Simulation summary

crystal & symmetry & case & functional & surface HSE06-calculated ionization energy (IE) [eV] & E$_{vac}$ − E$_{CBM}$ (HSE06, most stable face) [eV] \\
\hline
K5SbTe & P63/mmc & (0001) surface & HSE06, as a correction to r2SCAN+rVV10 & 2.51 & 1.24 \\